Computed values

Q: What does GGA-PBEsol give for alpha-B (space group R-3m) (-3% biaxial strain in the (0001) plane)?
A: The lowest optical phonon at the zone centre (negative if imaginary) is 486.6 cm⁻¹, the mean lattice thermal conductivity at 300 K is 136.5 W/(m K), the lattice thermal conductivity across the c axis at 300 K is 112.3 W/(m K), the lattice thermal conductivity along the c axis at 300 K is 184.7 W/(m K) and the mean lattice thermal conductivity at 300 K with a single isotope of each element is 159.9 W/(m K).
In the lab, unstrained B (phase not stated) shows a thermal conductivity of 27.5 W/(m K) (300 K). In the lab, unstrained B (β-rhombohedral, R-3m) shows a thermal conductivity of 27.4 W/(m K) (298 K) and a thermal conductivity of 0.276 W/(cm K) (polycrystal, 300 K, recommended value, high purity).

Q: What does r²SCAN+U+rVV10 give for KMnO2 (space group Pmmn)?
A: The density is 4.04 g/cm³ and the energy above competing phases is -84 meV/atom.

Task: estimate the r²SCAN result for Al2Co4MnSc (space group I4_1/amd).
Answer: largest atomic moment 3.17 μB, magnetisation 0.00 T, size of the spin polarisation at Fermi level 0.0 % and lead of parallel spins over the best other order -9 meV per magnetic atom

Task: estimate the PBEsol on HSE06 bands + spin-orbit coupling result for c-boron nitride (biaxial ε_∥ = +1%, (111) plane).
Answer: electron mobility at 300 K (mean over directions) 985.1 cm²/(V s), electron mobility at 300 K (in the strained plane, on average) 961.5 cm²/(V s), electron mobility at 300 K (normal to the strained plane) 1032 cm²/(V s), hole mobility at 300 K (mean over directions) 354.1 cm²/(V s), hole mobility at 300 K (in the strained plane, on average) 220.2 cm²/(V s) and hole mobility at 300 K (normal to the strained plane) 621.8 cm²/(V s)
When BN (cubic, F-43m) is measured, the hole mobility is 500 cm²/(V s) (300 K, p-type, acceptor concentration 5e18 cm-3). When BN (zincblende, F-43m) is measured, the electron mobility is 200 cm²/(V s) (n-type, highest achieved, donor density 6e16 cm-3).